First-principles data

At the r2SCAN+rVV10 level, a (010)-oriented surface of GeNiV (P2_1/m) (8.1 Å thick film) shows a DOS near E_F (about ±0.2 eV) of 0.830 states/eV per atom. According to r2SCAN-L, Nb3CrC3 (R3m) (-0.75% biaxial strain in the (0001) plane) has a DOS near E_F (about ±0.2 eV) of 0.291 states/eV per atom. At the MGGAC level, a (100) surface slab of Au5Pd4 (approx. thickness: 8 Å, orientation: {110} (parent cubic basis), substitution: Ag for outermost Au) shows a DOS near E_F (about ±0.2 eV) of 0.651 states/eV per atom. At the rVV10 level, MoS2Se2Sn (Pm) shows a DOS near E_F (about ±0.2 eV) of 0.333 states/eV per atom, a VRH shear modulus G of 20.25 GPa, an isotropic Young's modulus in the Voigt–Reuss–Hill (VRH) scheme of 50.94 GPa and a polycrystalline Poisson's ratio ν (Hill average) of 0.258.